Simulation summary

Formula, Space group, System, Method, Remark, Result, lab value
zinc-blende gallium arsenide, -, "Sb interstitial migration, charge state +1", RPA+ on HSE06's orbitals, -, three-dimensional diffusion barrier 0.90 eV, -
zinc-blende gallium phosphide, -, "Co interstitial migration, charge state +1, unpaired electrons: 2", RPA+ on HSE06's orbitals, -, three-dimensional diffusion barrier 0.67 eV, -
hcp titanium, -, migration of the Mn_Ti–V_Ti pair, DFT-r2SCAN, -, migration energy for two-dimensional diffusion in the (0 0 1) plane 0.84 eV; highest TS energy among impurity hops 0.84 eV; upper-bound estimate of the three-dimensional migration energy barrier 0.94 eV; E_a for diffusion 3.09 eV; vacancy formation energy 2.34 eV; vacancy–solute binding energy (positive values indicate attraction) 0.10 eV, "Ti (β, Im-3m): activation energy of diffusion = 1.4874 eV (for Mn, below about 1200 C, radioactive tracer)"
4H-silicon carbide, -, "Al interstitial migration, charge state +1", DFT-HSE06, -, migration energy for two-dimensional diffusion in the (0 0 1) plane 1.27 eV, -
Si, Fd-3m, "Zn migration by the interstitial mechanism, diamond-cubic, charge 0", DFT-r2SCAN, -, three-dimensional migration energy 0.89 eV, -
TiO2, I41/amd, "Pt migration by the interstitial mechanism, anatase, charge +2", DFT-HSE06, -, three-dimensional migration energy 1.74 eV, -
hexagonal boron nitride, -, "Mn interstitial migration, charge state 0, unpaired electrons: 3", DFT-r2SCAN, -, migration energy for two-dimensional diffusion in the (0 0 1) plane 0.54 eV, -
Sr2Cu3O5, Cmmm, "Sr migration by the interstitial mechanism, charge: 2, path: the easiest", r²SCAN on a learned potential's paths, -, migration barrier E_m 1.55 eV, -
ordered zinc-blende Si0.5Ge0.5, -, "Ni interstitial migration, charge state 0", CCSD(T) embedded in RPA+, "The region's orbitals weren't clearly set apart from the rest in both structures, so the two regions may not be alike; The program warned of embedding_orbital_count_uncertain", three-dimensional diffusion barrier 0.24 eV, -
rock-salt magnesium oxide, -, "As interstitial migration, charge state -1", CCSD(T) embedded in RPA+, this method missed its lab check, three-dimensional diffusion barrier 1.03 eV, -
rock-salt magnesium sulfide, -, "Mg vacancy migration, charge state -2", RPA+ on HSE06's orbitals, not checked against measurements, activation energy for one nearest-neighbor hop (3.68 Å) 1.20 eV, -
bixbyite scandia, -, "Ni interstitial migration, charge state 0", RPA+ on r²SCAN's orbitals, this method missed its lab check, three-dimensional diffusion barrier 0.76 eV, -
monoclinic hafnia, -, "Ag interstitial migration, charge state +2, unpaired electrons: 1", DFT-r2SCAN, -, migration energy for two-dimensional diffusion in the (1 0 0) plane 2.83 eV; upper-bound estimate of the three-dimensional migration energy barrier 2.97 eV, -
zinc-blende ZnS, -, "He interstitial migration, charge state 0", DFT-r2SCAN, -, three-dimensional migration energy 0.71 eV, -
diamond-cubic carbon, -, "W interstitial migration, charge state 0", CCSD(T) embedded in RPA+, "The region's orbitals weren't clearly set apart from the rest in both structures, so the two regions may not be alike; The program warned of embedding_orbital_count_uncertain", three-dimensional diffusion barrier 4.20 eV, -
corundum aluminum oxide, -, "P interstitial migration, charge state +5", DFT-r2SCAN, "r2SCAN's barrier changed by +0.91 eV from the smaller supercell to the larger, so it may not be converged in the cell's size", three-dimensional migration energy 3.81 eV, -
rhombohedral yttrium oxyfluoride, -, "He interstitial migration, charge state 0", DFT-HSE06, -, migration energy for two-dimensional diffusion in the (0 0 1) plane 1.75 eV, -
zinc-blende ZnTe, -, "Ta interstitial migration, charge state +2, unpaired electrons: 3", RPA+ on HSE06's orbitals, "The search reached its limit of time before it had tried every likely hop, so a lower path is likelier than usual; If the spin changes on the way, to 1 unpaired electrons, the barrier in r2SCAN could be as low as 1.74 eV; this method missed its lab check", three-dimensional diffusion barrier 2.03 eV, -
fcc copper, -, migration of the Si_Cu–V_Cu pair, DFT-r2SCAN, -, three-dimensional migration energy 0.76 eV; highest TS energy among impurity hops 0.76 eV; E_a for diffusion 1.78 eV; vacancy formation energy 1.18 eV; vacancy–solute binding energy (positive values indicate attraction) 0.16 eV, Cu (Fm-3m): activation energy of diffusion = 1.7324 eV (for Si)
zinc-blende aluminum arsenide, -, "Ru interstitial migration, charge state +2", DFT-HSE06, "At the highest saddle the closed shell isn't the lowest electronic state; If the spin changes on the way, to 2 unpaired electrons, the barrier in r2SCAN in the smaller cell could be as low as 2.23 eV; If the spin changes on the way, to 4 unpaired electrons, the barrier in r2SCAN could be as low as 2.14 eV; If the spin changes on the way, to 4 unpaired electrons, the barrier in HSE06 could be as low as 2.14 eV", three-dimensional migration energy 2.45 eV, -
Au, Fm-3m, "B migration by the interstitial mechanism, fcc", DFT-r2SCAN, -, three-dimensional migration energy 0.61 eV, -
zinc-blende ZnSe, -, "K interstitial migration, charge state +1", DFT-r2SCAN, this method missed its lab check, three-dimensional diffusion barrier 0.70 eV, -
ordered ferroelectric Hf0.5Zr0.5O2, -, "Li interstitial migration, charge state +1", DFT-HSE06, -, migration energy (E_m) parallel to [1 0 0] 1.18 eV, -
ZrSiO4, I41/amd, "Ta migration by the interstitial mechanism, zircon-type, charge +2, unpaired electrons: 1", DFT-r2SCAN, -, migration energy (E_m) parallel to [0 0 1] 0.30 eV; upper-bound estimate of the three-dimensional migration energy barrier 2.87 eV, -
fluorite-type calcium fluoride, -, "Na interstitial migration, charge state +1", RPA+ on HSE06's orbitals, this method missed its lab check, three-dimensional diffusion barrier 2.63 eV, -